| Compound | Space group | Theory | Remark | net spin moment [μB per atom] |
|---|---|---|---|---|
| Na₂RuIrO₆ | No. 2 | r2SCAN+rVV10 | - | 0.00 |
| CsPbBiS₃ | No. 156 | r2SCAN+rVV10 | - | 0.00 |
| FeTe | No. 194 | RPBE | not the ground state | 0.00 |
| AgCuS₄ | No. 10 | r2SCANh | - | 0.00 |
| Rb2LiMoCl6 | R3 | r2SCAN | the magnetic order is undecided | 0.10 |
| Li₂CrHO₂ | No. 164 | r2SCAN | - | 0.00 |
| YAuO₂ | No. 166 | r2SCAN+rVV10 | - | 0.00 |
| Cs₅AuSn₄ | No. 115 | r2SCAN | - | 0.00 |
| Ce3Ga | Pm-3m | r2SCAN | - | 0.99 |
| Rb3MgH5 | I4/mcm | r2SCAN | - | 0.00 |
| Li2Be9H20 | I-4 | r2SCAN | - | 0.00 |
| Hf₂Ta₃C₃N₂ | No. 139 | r2SCAN | - | 0.00 |